Calculated properties

1. Zn₃Al in C2/m: r2SCAN-L cell volume 120.3 Å³, number of atoms in the cell 8
2. In₂Ge₂O₅ in P3̄m1: DFT (LDA) cell volume (Z = 1) 115.7 Å³
3. HfTiWN3 in I4mm: r2SCAN+SOC cell volume 126.9 Å³, number of formula units Z 2, volume per atom 10.58 Å³
4. 6R-tantalum(IV) sulfide in R3m: r2SCAN+D3(BJ) cell volume (hexagonal axes, Z = 6) 345.4 Å³
5. Au₃InBiSb in Amm2: PET-OMat-S (machine-learned potential) cell volume (Z = 4) 592.7 Å³
6. pentavanadium trisilicide in I4/mcm: DFT-r2SCAN cell volume 416.0 Å³, number of formula units Z 4
7. paramontroseite VO2 in Pnma: DFT-PBEsol cell volume (12 atoms) 125.0 Å³
8. ZnHg₃Se₄ in R3m: DFT-r2SCAN cell volume (hexagonal axes) 666.4 Å³, number of formula units Z 3
9. omega-tantalum metal: DFT-PBEsol cell volume (3 atoms) 53.95 Å³
10. TlMoCl6 in R3: r2SCAN+U+rVV10 cell volume (hexagonal axes, Z = 3) 629.8 Å³
11. La₆Cr₆O₁₇ in C2: r2SCAN+U cell volume (58 atoms) 704.7 Å³
12. Ba2La2InGa3Al4 in I4mm: PBEsol+D3 cell volume 607.6 Å³, number of atoms in the cell 24, volume per atom 25.32 Å³
13. quartz (silicon dioxide) in P3₂21: LAK cell volume (9 atoms) 112.5 Å³, volume per atom 12.50 Å³
14. CeCuOS in P4/nmm: MACE-MPA-0 (machine-learned potential) cell volume (8 atoms) 131.1 Å³
15. InAlS₂O in C2: MACE-MPA-0 (machine-learned potential) cell volume (20 atoms) 348.0 Å³
16. MgV₃Fe₈ in R3m: DFT-r2SCAN (remark: doubtful) cell volume (hexagonal axes) 465.3 Å³, number of atoms in the cell 36, volume per atom 12.92 Å³
17. BiZn₂VO₆ in P1̄: DFT-r2SCAN cell volume (20 atoms) 259.8 Å³
18. NaSbTe₂ in P4/mmm: DFT-PBEsol cell volume 117.2 Å³, number of atoms in the cell 4
19. Ca2PtAu in P21/m: r2SCAN+SOC cell volume (Z = 2) 190.8 Å³
20. RhIrGe₂ in P2₁/m: DFT-r2SCAN cell volume (8 atoms) 123.2 Å³
21. Ga₃As₂P in I4̄m2: PET-OMAD-S (machine-learned potential) cell volume (12 atoms) 261.6 Å³
22. Ti₃C₂ in P3̄m1: DFT-HSE06 cell volume 59.49 Å³, number of formula units Z 1
23. K₃NaS₂ in P4̄m2: DFT-PBEsol cell volume 183.9 Å³, number of formula units Z 1
24. (PBr₃)(POCl₃) in P1̄: r2SCAN+D4 cell volume 520.4 Å³, number of atoms in the cell 18, volume per atom 28.91 Å³
25. La₃InN₂ in P6₃/mmc: optPBE-vdW cell volume 284.0 Å³, number of formula units Z 2
26. MgSrRh₄ in F4̄3m: TM cell volume 418.3 Å³, number of formula units Z 4
27. B5PBi2Sb2 in Imm2: PET-OMAD-S (machine-learned potential) cell volume (20 atoms) 344.5 Å³, volume per atom 17.22 Å³
28. thallium bismuth telluride in R3m: PET-OMat-S (machine-learned potential) cell volume (hexagonal axes, Z = 3) 441.9 Å³
29. BAlSb₂ in P4̄m2: DFT-r2SCAN cell volume (4 atoms) 94.70 Å³, volume per atom 23.68 Å³
30. Bi2ZnFeTe5 in P-1: r2SCAN+rVV10 cell volume (72 atoms) 2278 Å³
31. erbium orthoferrite in Pnma: r2SCAN+D4 cell volume 218.2 Å³, number of atoms in the cell 20
32. BaBiO(AsO4) in P-1: DFT-r2SCAN cell volume 276.3 Å³, number of atoms in the cell 16